Calculated properties

According to PET-OMAD, quasi-harmonic to first order, at constant pressure (on a structure that the potential relaxed and DFT didn't), Ca3Mg (Pm-3m) has a C$_{p}$ at 300 K (MLIP) of 99.6 J/(mol K).

At the a learned potential, quasi-harmonic to first order, at constant pressure, on a structure that the potential relaxed and DFT didn't level, the lutetium cobalt boride LuCo$_{4}$B$_{4}$ (No. 86) shows a C$_{p}$ at 300 K (MLIP) of 171.9 J/(mol K).

At the a learned potential, quasi-harmonic to first order, at constant pressure, on a structure that the potential relaxed and DFT didn't level, the cobalt nickel arsenide CoNiAs$_{2}$ (No. 58) shows a C$_{p}$ at 300 K (MLIP) of 94.4 J/(mol K).

According to a learned potential, quasi-harmonic to first order, at constant pressure, on a structure that the potential relaxed and DFT didn't, NaHoIn$_{6}$ intermetallic (No. 225) has a C$_{p}$ at 300 K (MLIP) of 203.2 J/(mol K).

According to PET-OMat, quasi-harmonic to first order, at constant pressure, on a structure that the potential relaxed and DFT didn't, Fe1 I1 Li2 O6 (No. 148) has a C$_{p}$ at 300 K (MLIP) of 194 J/(mol K).

According to PET-OMat, quasi-harmonic to first order, at constant pressure (on a structure that the potential relaxed and DFT didn't), the lanthanum ruthenium germanide LaRu$_{2}$Ge$_{2}$ (No. 139) has a C$_{p}$ at 300 K (MLIP) of 119.0 J/(mol K).

According to PET-OMAD, quasi-harmonic to first order, at constant pressure (on a structure that the potential relaxed and DFT didn't), NaLi2YP2 (P-3m1) has a C$_{p}$ at 300 K (MLIP) of 136.8 J/(mol K).

According to a learned potential, quasi-harmonic to first order, at constant pressure, on a structure that the potential relaxed and DFT didn't, the lanthanum terbium oxide LaTbO$_{3}$ (No. 156) has a C$_{p}$ at 300 K (MLIP) of 107.5 J/(mol K).

At the PET-OMat, quasi-harmonic to first order, at constant pressure (on a structure that the potential relaxed and DFT didn't) level, the lutetium ruthenium silicide LuRu$_{2}$Si$_{2}$ (No. 139) shows a C$_{p}$ at 300 K (MLIP) of 112.0 J/(mol K).

According to PET-OMAD, quasi-harmonic to first order, at constant pressure (on a structure that the potential relaxed and DFT didn't), NbPtGe (Pnma) has a C$_{p}$ at 300 K (MLIP) of 72.9 J/(mol K).

According to PET-OMAD, quasi-harmonic to first order, at constant pressure (on a structure that the potential relaxed and DFT didn't), F2 Nb1 O4 Sb1 (No. 24) has a C$_{p}$ at 300 K (MLIP) of 155.2 J/(mol K).

According to a learned potential, quasi-harmonic to first order, at constant pressure, on a structure that the potential relaxed and DFT didn't, the rhodium iridium germanide Rh$_{4}$IrGe$_{3}$ (No. 55) has a C$_{p}$ at 300 K (MLIP) of 190.4 J/(mol K).

At the PET-MAD, quasi-harmonic to first order, at constant pressure, on a structure that the potential relaxed and DFT didn't level, B1 Li1 O4 Si1 (No. 82) shows a C$_{p}$ at 300 K (MLIP) of 102.9 J/(mol K).

According to PET-OMat, quasi-harmonic to first order, at constant pressure, on a structure that the potential relaxed and DFT didn't, DyHg intermetallic (No. 221) has a C$_{p}$ at 300 K (MLIP) of 50.8 J/(mol K).

According to PET-OMat, quasi-harmonic to first order, at constant pressure, on a structure that the potential relaxed and DFT didn't, the calcium neodymium oxide CaNd$_{3}$O (No. 221) has a C$_{p}$ at 300 K (MLIP) of 123.0 J/(mol K).

According to PET-OMAD, quasi-harmonic to first order, at constant pressure (on a structure that the potential relaxed and DFT didn't), C1 I1 Y2 (No. 194) has a C$_{p}$ at 300 K (MLIP) of 92.8 J/(mol K).

When NbC (Fm-3m) is measured, the heat capacity is 36.8 J/(mol K) (B1). According to PET-OMAD, quasi-harmonic to first order, at constant pressure, on a structure that the potential relaxed and DFT didn't, rocksalt NbC has a C$_{p}$ at 300 K (MLIP) of 38.6 J/(mol K).

At the PET-OMat, quasi-harmonic to first order, at constant pressure (on a structure that the potential relaxed and DFT didn't) level, PaTc2 (I41/amd) shows a C$_{p}$ at 300 K (MLIP) of 72.3 J/(mol K).

According to PET-OMat, quasi-harmonic to first order, at constant pressure, on a structure that the potential relaxed and DFT didn't, the erbium aluminum molybdenum oxide ErAlMoO$_{6}$ (No. 149) has a C$_{p}$ at 300 K (MLIP) of 168.3 J/(mol K).

According to a learned potential, quasi-harmonic to first order, at constant pressure, on a structure that the potential relaxed and DFT didn't, LaY2Tc (Pnma) has a C$_{p}$ at 300 K (MLIP) of 98.4 J/(mol K).

At the PET-OMAD, quasi-harmonic to first order, at constant pressure (on a structure that the potential relaxed and DFT didn't) level, Ta4SiO12 (I-4) shows a C$_{p}$ at 300 K (MLIP) of 309 J/(mol K).

At the PET-OMat, quasi-harmonic to first order, at constant pressure, on a structure that the potential relaxed and DFT didn't level, YbAuCd intermetallic (No. 189) shows a C$_{p}$ at 300 K (MLIP) of 75.0 J/(mol K).

According to PET-MAD, quasi-harmonic to first order, at constant pressure, on a structure that the potential relaxed and DFT didn't, ThGeF8 (Cm) has a C$_{p}$ at 300 K (MLIP) of 208 J/(mol K).

At the a learned potential, quasi-harmonic to first order, at constant pressure, on a structure that the potential relaxed and DFT didn't level, the cesium rubidium aluminum fluoride Cs$_{2}$RbAlF$_{6}$ (No. 225) shows a C$_{p}$ at 300 K (MLIP) of 224 J/(mol K).